r2SCAN gives Tl3ThF7 in No. 63 a 50 K vibrational entropy of 85 J/(mol K), a 100 K vibrational entropy of 183 J/(mol K), a 200 K vibrational entropy of 328 J/(mol K), a 298 K vibrational entropy of 426 J/(mol K), a 600 K vibrational entropy of 610 J/(mol K) and a 1000 K vibrational entropy of 749 J/(mol K).